DFT results

Co4AlIn2Ge (Pmmm), (001) biaxial strain, ε = +4.5% | PBEsol+DMFT | linear specific heat coefficient γ 32.768 mJ/(mol K²)
Pd3Al (P4/mbm) | r2SCAN | E_above_hull 12 meV atom⁻¹ | energy of cohesion 4.61 eV per atom | N(E_F) 0.37 per eV per atom | bare Sommerfeld coefficient 3.52 mJ/(mol K²) | volumetric mass density 9.86 g/cm3
TiPtSi (F-43m) | PET-OMAD-S (machine-learned potential) | average linear CTE at room temperature 6.414 ppm/K | macroscopic Grüneisen parameter at room temperature 1.517 | Cp (300 K) 67.17 J/(mol K) | S_298.15 80.01 J/(mol K)
ScMnGe2 (Pbam) | r2SCAN | E_above_hull 0.0 meV atom⁻¹ | energy of cohesion 4.31 eV per atom | N(E_F) 0.37 per eV per atom | bare Sommerfeld coefficient 3.48 mJ/(mol K²) | volumetric mass density 6.10 g/cm3
TiZn3 (P63/mmc), in the ZrZn3 lattice | PBEsol+DMFT | linear specific heat coefficient γ 9.096 mJ/(mol K²)
amorphous Ge19Te47Se34 (at.%) | r2SCAN+rVV10 (remark: a learned potential made the glass) | vibrational entropy S_vib at room temperature 5.50 k_B per atom | E_ZPE 22.5 meV atom⁻¹
TlIn2UBr8 (P2/m) | r2SCAN+rVV10 | E_above_hull 139 meV atom⁻¹ | energy of cohesion 3.21 eV per atom | N(E_F) 0.40 per eV per atom | bare Sommerfeld coefficient 11.4 mJ/(mol K²) | volumetric mass density 5.00 g/cm3 | formation energy per atom including spin-orbit coupling -1.065 eV per atom
Ag3ZnF6 (P21/c) | r2SCAN, quasi-harmonic to first order, at constant pressure, with the electrons' part, if any | r2SCAN isobaric heat capacity at room temperature 235 J/(mol K)
La5Pd2Ga (I4/mcm) | r2SCAN | E_above_hull 27 meV atom⁻¹ | energy of cohesion 4.43 eV per atom | N(E_F) 0.60 per eV per atom | bare Sommerfeld coefficient 11.28 mJ/(mol K²) | volumetric mass density 7.12 g/cm3
Co6Cu2AgAl6 (Fmmm) | PBEsol+DMFT | linear specific heat coefficient γ 98.80 mJ/(mol K²)
Sr2Ag4Al3 (Fmmm) | r2SCAN | E_above_hull 78 meV atom⁻¹ | energy of cohesion 3.09 eV per atom | N(E_F) 0.43 per eV per atom | bare Sommerfeld coefficient 9.09 mJ/(mol K²) | volumetric mass density 5.89 g/cm3
Zr3ON (R-3) | r2SCAN | S_vib(50 K) 4.5 J/(mol K) | S_vib(100 K) 25.0 J/(mol K) | S_vib(200 K) 72.0 J/(mol K) | S_vib(298 K) 110.5 J/(mol K) | S_vib(600 K) 189.5 J/(mol K) | S_vib(1000 K) 251.5 J/(mol K)